Calculated properties

At the r2SCAN level, Ga₃RuSc₃Sn₂ [P6̄2m] shows an E above hull of 35 meV per atom, a cohesive energy (E_coh) of 4.33 eV per atom, a density of states at the Fermi level of 0.26 per eV per atom, a bare Sommerfeld coefficient of 5.49 mJ/(mol K²), a ρ_calc of 6.42 g/cc and a ΔH_f (incl. SOC) of -0.616 eV per atom.

At the r2SCAN level, Cu₂TeY₂ [P6̄m2] shows an E above hull of 0.0 meV per atom, a cohesive energy (E_coh) of 4.44 eV per atom, a density of states at the Fermi level of 0.62 per eV per atom, a bare Sommerfeld coefficient of 7.30 mJ/(mol K²), a ρ_calc of 6.20 g/cc and a ΔH_f (incl. SOC) of -0.780 eV per atom.

At the r2SCAN+rVV10 level, amorphous Ge₂₈Si₂₃Se₄₉ (remark: a learned potential made the glass) shows a vibrational entropy at 300 K of 4.25 k_B per atom and a zero-point energy per atom of 35.5 meV per atom.

At the r2SCAN level, InNi₂Sr [R3̄m] shows an E above hull of 82 meV per atom, a cohesive energy (E_coh) of 3.57 eV per atom, a density of states at the Fermi level of 0.67 per eV per atom, a bare Sommerfeld coefficient of 6.28 mJ/(mol K²) and a ρ_calc of 6.11 g/cc.